[PBEsol] Y3CoAl3Sn2 (#189): volume of the conventional unit cell = 186.9 Å³, number of formula units Z = 1
[BEEF-vdW] YZnAl (#194): volume of the conventional unit cell (Z = 2) = 125.5 Å³
[HSE06+D3] CeMoO4Cl (#7) (remark: D3 may have made this false): volume of the conventional unit cell = 428.7 Å³, number of atoms in the cell = 28, volume per atom = 15.31 Å³
[r2SCAN] YNiBeC (#129): volume of the conventional unit cell = 105.0 Å³, number of atoms in the cell = 8, volume per atom = 13.13 Å³
[r2SCAN] Mg6ZrSn (#38): volume of the conventional unit cell = 354.9 Å³, number of formula units Z = 2
[r2SCAN] Y3PdSn3Ge2 (#189): volume of the conventional unit cell = 206.8 Å³, number of atoms in the cell = 9
[B3LYP] CaNb2O6 (#60): volume of the conventional unit cell (Z = 4) = 468.4 Å³
[r2SCAN] MnZrO3 (#161): volume of the conventional unit cell (hexagonal axes) = 364.1 Å³, number of atoms in the cell = 30
[r2SCAN] Pd9AlIn2 (#71): volume of the conventional unit cell (Z = 2) = 372.5 Å³, volume per atom = 15.52 Å³
[vdW-DF2] AsP7 (P1): volume of the conventional unit cell (8 atoms) = 186.9 Å³
[PBEsol] Zn6Te5O (#157): volume of the conventional unit cell (12 atoms) = 292.6 Å³
[optB86b-vdW] CoAuSn8 (#21): volume of the conventional unit cell = 477.1 Å³, number of atoms in the cell = 20
[SevenNet-0+D3(BJ) (machine-learned potential)] BaSrCuAsO (#2): volume of the conventional unit cell (Z = 4) = 449.7 Å³, volume per atom = 22.48 Å³
[PBEsol] SnSb2O6 (#15): volume of the conventional unit cell = 462.4 Å³, number of formula units Z = 4
[r2SCAN+rVV10] GaNbMoO7 (#2): volume of the conventional unit cell = 222.4 Å³, number of formula units Z = 2
[PET-OMAD-S (machine-learned potential)] Li2BaP2 (#139): volume of the conventional unit cell (10 atoms) = 193.0 Å³